DFT results

[r2SCAN meta-GGA] MgTiNi4 (F-43m): cell volume = 296.9 Å³, number of atoms in the cell = 24
[GGA-PBEsol] TaWMo2 (Fm-3m): unit cell volume = 254.0 Å³, number of formula units Z = 4
[GGA-PBEsol] Au3Al3SeS5 (Cm): volume of the unit cell (Z = 2) = 470.6 Å³, volume per atom = 19.61 Å³
[r2SCAN+rVV10+SOC] AcZn2VN4 (I-42m): cell volume V (Z = 2) = 209.5 Å³